DFT results

Compound, Space group, Functional, Specific heat (300 K) [J g⁻¹ K⁻¹], Electronic part of the specific heat [J/(mol K)]
cobalt nickel silicide (CoNiSi4), P4/mmm, r2SCAN, 0.555, 0.6
Heusler Fe2VSi, -, r2SCAN, 0.468, 1.2
tetragonal Ta, P-42_1m, r2SCAN, 0.137, 0.5
Nb10Si6C, P-31m, r2SCAN, 0.339, 5